{"compound": "UIn2TlCl8", "space_group": "P2/m", "method": "r2SCAN+rVV10 shifted to the HSE06 gap", "refractive index at 589 nm normal to the ab plane": 1.72, "refractive index along the b axis at 589 nm": 2.07, "refractive index na at 589 nm": 2.09}